DFT results

1. wolframite-type scandium tantalate, Cr atom occupying a Sc lattice site: r2SCAN, against HSE06's band edges donor ionisation energy (E_C − E_D) 4.06 eV, defect acceptor level above the valence band edge 4.66 eV, deepest defect transition level, from the nearer of the VBM and CBM 1.74 eV, defect-related photoluminescence (PL) peak energy 3.21 eV, classical capture barrier 3.06 eV
2. SnGe3O8 [Immm], Pb atom occupying a Sn lattice site: r2SCAN, against HSE06's band edges donor ionisation energy (E_C − E_D) 3.11 eV, deepest defect transition level, from the nearer of the VBM and CBM 0.17 eV
3. Sc2WO6 [P321], interstitial Cl: r2SCAN, against HSE06's band edges donor ionisation energy (E_C − E_D) 2.06 eV, defect acceptor level above the valence band edge 2.47 eV, deepest defect transition level, from the nearer of the VBM and CBM 2.06 eV
4. LiAgB2S4 [I-4], P atom occupying a S lattice site: r2SCAN, against HSE06's band edges donor ionisation energy (E_C − E_D) 2.52 eV, defect acceptor level above the valence band edge 1.28 eV, deepest defect transition level, from the nearer of the VBM and CBM 1.28 eV, acceptor PL peak energy 1.52 eV, classical capture barrier 2.50 eV
5. rock-salt BaO [Fm-3m], interstitial Ag: a hydrogen-like model (on r2SCAN's band mass) (remark: a hydrogen-like estimate) donor ionisation energy (E_C − E_D) 0.00 eV, deepest defect transition level, from the nearer of the VBM and CBM 0.00 eV
6. Rh2O3(II)-type alumina, vanadium atom occupying an Al lattice site: r2SCAN, against HSE06's band edges donor ionisation energy (E_C − E_D) 4.46 eV, defect acceptor level above the valence band edge 4.96 eV, deepest defect transition level, from the nearer of the VBM and CBM 3.03 eV
7. As16S17 [P1], Hf on As's site: r2SCAN+rVV10, against HSE06's band edges donor ionisation energy (E_C − E_D) 1.61 eV, defect acceptor level above the valence band edge 1.29 eV, deepest defect transition level, from the nearer of the VBM and CBM 1.24 eV, defect-related photoluminescence (PL) peak energy 0.89 eV, classical capture barrier 0.51 eV
8. Cu3VSe2S2 [Cmm2], Ni atom occupying a Cu lattice site: r2SCAN, against HSE06's band edges donor ionisation energy (E_C − E_D) 1.53 eV, deepest defect transition level, from the nearer of the VBM and CBM 0.75 eV, defect acceptor level above the valence band edge 1.05 eV, classical capture barrier 4.76 eV, acceptor PL peak energy 0.99 eV